{"formula": "(110)-oriented B2 HfRu surface", "sg": "Pm3̄m", "case": "9.1 Å slab", "xc": "DFT (PBEsol)", "work function [eV]": 4.49}
{"formula": "(101̄0)-oriented Zr₆CO surface", "sg": "P3̄1c", "case": "top layer Zr₄C, then Zr₄C", "xc": "DFT (r2SCAN)", "work function [eV]": 3.00}
{"formula": "(001)-oriented Nb₄FeP surface", "sg": "P4/mcc", "case": "top layer half a layer of FeP, then 4 Nb", "xc": "DFT (r2SCAN)", "work function [eV]": 4.20}
{"formula": "(001)-oriented MgAl₂ surface", "sg": "I4₁/amd", "case": "top layer MgAl, then 2 Al", "xc": "DFT (r2SCAN)", "work function [eV]": 3.86}
{"formula": "TiPdGe", "sg": "P-62m", "case": "(0001) surface, ending in Pd3Ge2 over Ti3Ge", "xc": "DFT (r2SCAN)", "work function [eV]": 4.85}
{"formula": "(010)-oriented RhPdSn surface", "sg": "Pnma", "xc": "DFT (r2SCAN)", "work function [eV]": 4.68}
{"formula": "(101)-oriented Hf₂Ti₄In₂C surface", "sg": "I4/mmm", "case": "4.9 Å slab", "xc": "vdW-DF3-opt2", "work function [eV]": 4.06}
{"formula": "(101̄1)-oriented Sc₂Ni₃Be surface", "sg": "P6₃/mmc", "case": "nonmagnetic calculation", "xc": "DFT (r2SCAN)", "work function [eV]": 3.31}